First-principles data

TiMn2P2 (I4/mmm) by PBEsol+DMFT -> Sommerfeld constant 16.285 mJ/(mol K²)